When Li$_{3}$Pt$_{2}$Si (space group I4$_{1}$/amd, No. 141) is calculated with r2SCAN, the reflectance (λ = 450 nm) is 47 %, the reflectance (λ = 550 nm) is 58 %, the reflectance (λ = 633 nm) is 63 % and the reflectance (λ = 650 nm) is 64 %.
We ran r2SCAN on ZrRuGa$_{2}$ (space group P2$_{1}$/m, No. 11) and found that its zirconium electric field gradient (V$_{zz}$) is -6.39 ×10²¹ V/m², its Zr quadrupolar asymmetry parameter η$_{Q}$ is 0.97, its Zr quadrupolar coupling constant C$_{Q}$ (absolute value) is 27.2 MHz, its highest pure quadrupole resonance frequency of zirconium is 7.22 MHz, its ruthenium electric field gradient (V$_{zz}$) is 5.07 ×10²¹ V/m² and its Ru quadrupolar asymmetry parameter η$_{Q}$ is 0.65.
We ran r2SCAN+rVV10 shifted to the HSE06 gap on C$_{14}$H$_{13}$N$_{2}$O$_{6}$V (space group P$\bar{1}$, No. 2) and found that its n(589 nm) at 39° from the a axis is 1.67, its refractive index (589 nm, 42° from c) is 2.11 and its index of refraction at 589 nm along a principal axis tilted 32° from b is 2.78.
When YSc$_{5}$Ru$_{4}$ (space group P4/mmm, No. 123) is calculated with r2SCAN, the elastic shear modulus is 44.8 GPa, the elastic modulus (E) is 117 GPa, the Poisson ratio is 0.31, the mass density is 6.35 g cm⁻³, the bulk modulus under hydrostatic loading is 101 GPa and the universal anisotropy index A^U is 0.83.
We ran r2SCAN on Ca$_{2}$Pd$_{3}$ZnGe$_{4}$ (space group P$\bar{4}$m2, No. 115) and found that its number of 4p electrons per germanium atom in filled states is 3.2 and its normalized first moment of the occupied Ge 4p projected density of states about E$_{F}$ is -3.08 eV.
We ran r2SCAN on NbV$_{2}$Ge$_{6}$ (space group C222, No. 21) (-1.5% isotropic strain within the (010) plane) and found that its V/N is 14.7 Å^3/atom.
When Gd3CuSnS7 (space group P63) (at 600 K) is calculated with r2SCAN, the frequency ω at which the normalized cumulative κ$_{L}$ reaches 50% is 33 cm-1 and the frequency ω at which the normalized cumulative κ$_{L}$ reaches 90% is 79 cm-1.
When MnFeTi(PO4)3 (space group R3c) is calculated with r2SCAN+U, the mean phonon frequency ⟨ω⟩ for Mn atoms is 158 cm-1, the mean phonon frequency ⟨ω⟩ for Fe atoms is 264 cm-1, the mean phonon frequency ⟨ω⟩ for Ti atoms is 332 cm-1, the mean phonon frequency ⟨ω⟩ for P atoms is 644 cm-1 and the mean phonon frequency ⟨ω⟩ for O atoms is 506 cm-1.
When Sc$_{2}$Cu$_{4}$As$_{5}$ (space group I4/mmm, No. 139) is calculated with r2SCAN, the reflectance trough wavelength is 500 nm and the dip reflectance is 43 %.
We ran r2SCAN+rVV10 on (N2H6)(C2O2N8) (space group P-1) and found that its elastic stiffness C45 is -9.5 GPa, its elastic stiffness C46 is 0.3 GPa and its elastic stiffness C56 is 2.1 GPa.
We ran PET-MAD-S 1.6+D3(BJ) (machine-learned potential) on InAl$_{3}$Sb$_{2}$As$_{2}$ (space group Cm, No. 8) (+0.8% isotropic strain within the (010) plane) (remark: without LO-TO splitting) and found that its highest-frequency Γ mode without LO–TO splitting is 353 cm-1.
When a Mn atom occupying a Mo lattice site in dibismuth trimolybdenum dodecaoxide (space group P2$_{1}$/c, No. 14) (site 4e, (x, y, z) = (0.26, 0.13, 0.8), μ limit with the lowest defect E$_{form}$) is calculated with r2SCAN with HSE06 band edges, the charge-state -1 formation energy (E$_{F}$ at the VB maximum) is 4.11 eV, the charge-state -2 formation energy (E$_{F}$ at the VB maximum) is 6.57 eV and the charge-state -3 formation energy (E$_{F}$ at the VB maximum) is 9.19 eV.
We ran r2SCAN+rVV10 on Cs$_{2}$BeHfSe$_{4}$ (space group Fddd, No. 70) and found that its cesium electric field gradient (V$_{zz}$) is 5.65 ×10²¹ V/m², its Cs quadrupolar asymmetry parameter η$_{Q}$ is 0.73, its Cs quadrupolar coupling constant C$_{Q}$ (absolute value) is 0.469 MHz, its highest pure quadrupole resonance frequency of cesium is 0.095 MHz, its beryllium electric field gradient (V$_{zz}$) is -0.075 ×10²¹ V/m² and its Be quadrupolar asymmetry parameter η$_{Q}$ is 0.05.
We ran HISS on HfZr$_{2}$Se$_{3}$S$_{3}$ (space group P1, No. 1) and found that its calculated energy gap is 1.67 eV.
We ran r2SCAN on Y$_{5}$In$_{2}$Bi (space group I4/mcm, No. 140) and found that its nearest-neighbour In–In distance is 3.12 Å, its distance between the nearest yttrium and indium atoms is 3.16 Å and its distance between the nearest yttrium and bismuth atoms is 3.39 Å.
We ran r2SCAN on Ba$_{3}$Zn$_{4}$ (space group Cmcm, No. 63) and found that its unscreened plasma energy of the conduction electrons is 2.41 eV, its minimum Drude plasma frequency over polarization directions is 2.16 eV, its lowest bulk plasmon energy is 9.34 eV, its plasmonic figure of merit −ε′/ε″ at 633 nm is 0.67, its solar absorptivity of the opaque material is 38 % and its light transmittance τ$_{v}$ of a 10 nm layer is 38 %.